We ran r²SCAN+rVV10 on monoclinic MnAs4S7 (space group C2/m, monoclinic) and found that its mh* (DOS) is 2.7 m_0, its Nv at room temperature is 1.1e+20 cm^-3 and its valence-band separation Ev1 − Ev2 within the VBM spin channel is 0.06 eV.
We ran r2SCAN on orthorhombic Hf2GaAl (space group Amm2, orthorhombic) and found that its N(EF) with SOC is 0.52 per eV per atom.
When Rb3OBr (space group Pnma) is calculated with r²SCAN+rVV10 shifted to the HSE06 gap, the long-wavelength index of refraction is 1.72, the high-frequency dielectric constant ε∞ is 2.95, the refractive index at a wavelength of 589 nm is 1.78, the double refraction at long wavelengths is 0.032, the double refraction for 589 nm light is 0.046 and the direct-transition absorption onset at α = 1 × 10⁴ cm⁻¹ is 2.67 eV.
When orthorhombic Ca2ZrO4 (space group Pbca, orthorhombic) is calculated with r2SCAN, the bulk modulus B0 is 131 GPa.